Compound & Symmetry & Theory & Remark & Result \\
\hline
AgMg2F6 & P42/mnm & HSE06 & - & total spin moment 0.00 μB/formula unit \\
KY₂AuO₄ & #164 & HSEsol & - & magnetic moment 0.00 μB/formula unit \\
Gd3Pt2Au4In3 & I4/mmm & r2SCAN & - & total magnetic moment per formula unit 7.23 μB \\
Cu₂WO₆ & #1 & r2SCAN & - & total magnetic moment per formula unit 0.00 μB \\
RbKVF₅ & #12 & r2SCAN & - & magnetic moment per formula unit 0.00 μB \\
MoV₃Se₈ & #12 & r2SCAN & another spin order may be lower & net magnetic moment 5.09 μB/formula unit \\
BaTiP2 & R-3m & r2SCAN & - & magnetic moment per formula unit 0.00 μB \\
ZnGaAlGeN₄ & #4 & r2SCAN & - & net moment per formula unit 0.00 μB \\
CuHfO3 & Pc & r2SCAN & - & total spin moment per formula unit 0.00 μB \\
AuTaSe & #10 & r2SCAN+rVV10 & - & net magnetic moment per f.u. 0.00 Bohr magnetons \\
ε-titanium monoxide & - & r2SCAN+U & - & net moment 0.00 μB/formula unit \\
ScRe₄Al₈ & #139 & r2SCAN & - & net moment per formula unit 0.00 μB \\
NaPt₈ & #156 & r2SCAN & - & total magnetic moment 0.00 μB/formula unit \\
copper aluminum diselenide & #112 & r2SCAN & - & total magnetic moment per formula unit 0.00 μB \\
Cu5Se3 & P42212 & r2SCAN+rVV10 & - & net moment per formula unit 0.00 μB \\
Sr₂TaO₄ & #139 & r2SCAN & - & magnetic moment 0.00 μB/formula unit \\
Co2GeSi & P4/mmm & PBEsol & another spin order may be lower & net magnetic moment per f.u. 1.16 Bohr magnetons \\
ScCu₄In & #216 & r2SCAN & - & net moment per formula unit 0.00 μB \\
LiBiBr₆ & #149 & HSEsol & - & net moment per formula unit 0.00 μB \\
LaZrSn & I4/mmm & PBE & - & net moment per formula unit 0.97 μB \\
CrTiSiN & R3m & r2SCAN & another spin order may be lower & total magnetic moment per formula unit 2.32 μB \\
antimony telluride & #51 & r2SCAN+rVV10 & - & net magnetic moment 0.00 μB per formula unit \\
BiMgCrO₅ & #14 & r2SCAN+rVV10 & - & total spin moment 1.00 μB per formula unit \\
LiTiCoSn & #216 & r2SCAN & - & magnetic moment per formula unit 0.00 μB \\
Rb₁₆MgHg₇F₃₂ & #47 & r2SCAN0 & - & magnetic moment 0.00 μB per formula unit \\
BiCu6O8 & Fm-3m & r2SCAN+U & - & total spin moment per formula unit 0.00 μB \\
ZrNbGa & #194 & r2SCAN & - & total magnetic moment per formula unit 0.00 μB \\
FeRhPdZn & #216 & OFR2 & - & total magnetic moment 4.00 μB/formula unit \\
sodium cobalt oxide & #59 & PBEsol0 & another spin order may be lower & net magnetic moment 2.0 μB/formula unit \\
Y₇Pd₂S₂ & #44 & r2SCAN & - & magnetic moment 0.78 μB per formula unit \\
Eu₂CuAu₃Pb₄ & #21 & PBEsol & another spin order may be lower & net magnetic moment 13.89 μB/formula unit \\
MnFeNi & #107 & r2SCAN+rVV10 & not the ground state & net magnetic moment 6.68 μB/formula unit \\